Computed values

When ZnBa2S3 (Pnma, orthorhombic) (+1.6% biaxial strain in the (001) plane) is calculated with HSE06, the maximum distance from S to its first-shell neighbors is 2.476 Å and the εzz (z normal to the (001) plane) is -1.171 %.